Computed values

C14H18 in P21/c, No. 14; HSE06; theoretical band-gap energy: 5.38 eV
Cs2Li3GaSe4 in Ibam, No. 72; HSE06; theoretical band-gap energy: 3.72 eV
CaInGeH in P3m1, No. 156; r2SCAN; theoretical band-gap energy: 0.69 eV
Ba4CrAs4 in P42/nmc, No. 137; HSE06; theoretical band-gap energy: 0.60 eV
Au2CuP in P4/mmm, No. 123; HSE06; theoretical band-gap energy: 0.00 eV
Ac4CuO7 in C2/m, No. 12; r2SCAN+U; theoretical band-gap energy: 1.53 eV
PdNi2AgIn2 in Cmmm, No. 65; HSE06; theoretical band-gap energy: 0.00 eV
Pd2InSe3 in P-3m1, No. 164; HSE06; theoretical band-gap energy: 0.00 eV
AgZnGaS3 in Cm, No. 8, -1% biaxial strain parallel to (001); r2SCAN; theoretical band-gap energy: 1.28 eV
RaLa2FeS5 in I4/mcm; r2SCAN; theoretical band-gap energy: 0.21 eV
Ba3Pb2(BO3)3Cl in C2221, No. 20; DD-RSH-CAM with spin-orbit coupling; theoretical band-gap energy: 5.15 eV
RbGeH3 (germylrubidium) in R3m, No. 160; GW (G₀W₀@r2SCAN); theoretical band-gap energy: 3.28 eV
C9H13NO4 in P21; HSE06; theoretical band-gap energy: 5.46 eV
Rb2ZnF6 in Fm-3m, No. 225, at the lattice parameters of Rb2HgF6; AM05 (remark: doubtful: a missing or small moment may come from starting with too little spin, or none); theoretical band-gap energy: 0.00 eV
LaGaGe2O7 in P21/c, No. 14; HSE06; theoretical band-gap energy: 4.94 eV
spinel cadmium indate, +1% biaxial strain parallel to (110); PBEsol; theoretical band-gap energy: 0.90 eV